Computed values

Task: estimate the r2SCAN result for YRh (P2_1/m).
Answer: unit-cell edge length a 3.815 Å, lattice parameter b 4.154 Å, c-axis lattice parameter 5.647 Å, ρ 7.564 g/cm3, average nearest-neighbor distance ⟨d_NN⟩ 2.813 Å and mean separation ⟨d⟩ between yttrium and its 7 closest neighbors 2.943 Å

Task: estimate the r2SCAN result for a-Ta0.79La0.21Ox (remark: a learned potential made the glass).
Answer: ε_s 19.153

Q: What does r2SCAN give for BaSrMg2Ta2N6 (P2/c)?
A: The total magnetic moment per atom is 0.00 μ_B/atom.

Task: estimate the r2SCAN+rVV10 result for Nd2O2Te(101) (I4/mmm) with an Ag3PSe4(010) (Pmn2_1) overlayer.
Answer: work of separation W_sep 0.77 J/m2, shortest interfacial contact distance 2.25 Å and interface dipole barrier 1.96 eV

Task: estimate the HSE06 + spin-orbit coupling result for CB electrons in Ba2MgAsP (Cmc2_1).
Answer: absolute Seebeck coefficient S(T = 900 K) at doping level N = 1e+18 cm⁻³ -571 uV/K, absolute Seebeck coefficient S(T = 900 K) at doping level N = 1e+19 cm⁻³ -375 uV/K, absolute Seebeck coefficient S(T = 900 K) at doping level N = 1e+20 cm⁻³ -194 uV/K and absolute Seebeck coefficient S(T = 900 K) at doping level N = 1e+21 cm⁻³ -89 uV/K

Task: estimate the PBEsol result for RbAgZnS2 (C2/c) (on the lattice of RbNaZnS2).
Answer: lowest optical phonon frequency at Γ (imaginary shown as negative) 24.47 cm^-1

Task: estimate the PBEsol+DMFT result for BaSrNiSbO6 (F-43m) (+2% biaxial strain in the (001) plane).
Answer: highest long-lived on-site d-electron moment in the paramagnetic (PM) phase 0.731 μB, largest instantaneous d-shell magnetic moment 1.401 μB and mass enhancement factor 2.673

Task: estimate the r2SCAN result for the (101) surface plane of FeCo3Ga2 (P4/mmm) (slab thickness = 10.8 Å) (remark: doubtful: the reference from which the result counts may be unsound).
Answer: E_surf 2.52 J/m2